Formula  Space group  Method  Remark  Result
InGa5Sb3As3  P3m1  DFT-r2SCAN  -  cell volume V 321.2 Å³; number of atoms in the cell 12
rutile MgF2  -  r²SCAN+rVV10  -  unit-cell volume 64.44 Å³; number of formula units Z 2
In2Al3AsBi4  R3m  DFT-r2SCAN  -  unit cell volume (hexagonal axes, 30 atoms) 979.3 Å³
Ba2CaRuO6  Fm-3m  r²SCAN+D3(BJ)  not the ground state  cell volume 574.9 Å³; number of formula units Z 4; volume per atom 14.37 Å³
Cs4Rb3Fe2F11  I4/mmm  r²SCAN+U  -  unit cell volume (Z = 2) 822.4 Å³; volume per atom 20.56 Å³
W2S3Te  Pm  optPBE-vdW  -  unit cell volume 126.6 Å³; number of formula units Z 1
phenacite-type Ge3N4  -  DFT-PBEsol  -  conventional cell volume 173.4 Å³; number of atoms in the cell 14
CsRb3Pb4Br12  Im-3m  DFT-r2SCAN  -  volume of the conventional unit cell 1663 Å³; number of formula units Z 2; volume per atom 41.57 Å³
TaNb3B4  Pm-3m  DFT-PBEsol  -  cell volume (8 atoms) 95.57 Å³; volume per atom 11.95 Å³
ZrTiGe2N5  P3m1  DFT-r2SCAN  -  unit-cell volume 843.1 Å³; number of formula units Z 8
Rh8Al5Ga3  R3  PET-OMAD-S+D3(BJ) (machine-learned potential)  -  volume of the unit cell (hexagonal axes) 634.8 Å³; number of formula units Z 3; volume per atom 13.22 Å³
BaSrNiMoO6  F-43m  DFT-r2SCAN  -  volume of the conventional unit cell (Z = 4) 504.0 Å³; volume per atom 12.60 Å³